crystal, space group, method, result
rhombohedral ordered Al0.5Ga0.5N, R3m, DFT (PBEsol), unit cell volume (hexagonal axes) 262.3 Å³; number of atoms in the cell 24
SiTe2, I4/mcm, r²SCAN-L, unit cell volume (12 atoms) 324.5 Å³
monoclinic ordered Sn0.25Ge0.75Se0.5Te0.5, Pm, DFT-LDA, unit cell volume 198.8 Å³; number of atoms in the cell 8; volume per atom 24.84 Å³
rhombohedral Ag1 Er1 Te2, R-3m, MACE-MPA-0 (machine-learned potential), unit cell volume (hexagonal axes) 352.9 Å³; number of formula units Z 3
orthorhombic Ag4 Cl7 Rb1, Immm, r²SCAN+rVV10, unit cell volume 569.0 Å³; number of atoms in the cell 24
orthorhombic Fe2 Se1 Si1, Cmcm, DFT (PBEsol), unit cell volume 209.2 Å³; number of formula units Z 4
hexagonal Ag9 In1 Sn2, P-6m2, DFT (PBE), unit cell volume 239.3 Å³; number of formula units Z 1; volume per atom 19.94 Å³
Sc17Ti18N36, I-4m2, r2SCAN meta-GGA, unit cell volume (142 atoms) 1477 Å³; volume per atom 10.40 Å³
monoclinic Pb1 S2 Sn1, C2/m, HSE06 hybrid DFT, unit cell volume (16 atoms) 409.6 Å³
monoclinic Ag1 Co3 Sn3, Cm, PET-OMat-S (machine-learned potential), unit cell volume 244.2 Å³; number of atoms in the cell 14; volume per atom 17.44 Å³
monoclinic Ac2 N6 Np1 Pa1, P21/c, r2SCAN meta-GGA, unit cell volume 319.0 Å³; number of formula units Z 2
monoclinic C4H8N2S2, C2/c, r²SCAN+rVV10, unit cell volume (64 atoms) 591.3 Å³
cubic As1 Bi2 Cu6 N1, Fm-3m, DFT (PBEsol), unit cell volume (Z = 4) 644.4 Å³
TiNi2Rh, P4/mmm, r2SCAN meta-GGA, unit cell volume 49.32 Å³; number of atoms in the cell 4; volume per atom 12.33 Å³
orthorhombic Fe2 Ni1, Immm, MACE-MPA-0 (machine-learned potential), unit cell volume 69.10 Å³; number of atoms in the cell 6; volume per atom 11.52 Å³
V10Os, C2/m, DFT (PBEsol), unit cell volume (22 atoms) 285.1 Å³
CrSBr, Pmmn, DFT (PBE), unit cell volume 154.7 Å³; number of atoms in the cell 6
tetragonal Au3 Mg2 Ti1, P4/mmm, r2SCAN meta-GGA, unit cell volume 104.1 Å³; number of formula units Z 1
rhombohedral Ga2 Hg1 O6 Sr2, R-3m, DFT (PBEsol), "unit cell volume (hexagonal axes, 33 atoms) 538.8 Å³; volume per atom 16.33 Å³"
trigonal C1 N2 Ta6, P-31m, HSE06 hybrid DFT, unit cell volume (9 atoms) 120.2 Å³
Rb2NiBr4Cl2, I4/mmm, r²SCAN+rVV10, unit cell volume (18 atoms) 501.9 Å³; volume per atom 27.88 Å³
monoclinic B6 La4 O15, C2/c, r2SCAN meta-GGA, unit cell volume (Z = 4) 1071 Å³
rhombohedral Mg3 N8 Si4 Zn1, R-3m, SevenNet-l3i5 (machine-learned potential), unit cell volume (hexagonal axes) 417.1 Å³; number of formula units Z 3
tetragonal In1 Li2 Lu1 O4, I-4m2, r2SCAN meta-GGA, unit cell volume 181.0 Å³; number of formula units Z 2; volume per atom 11.31 Å³